compound & symmetry & case & functional & local moment on the rhenium atoms nearest the surface [μB] \\
\hline
Ba2ReO5 & Pnma & (101) surface, ending in 2 O over Ba & r2SCAN meta-GGA & 0.06 \\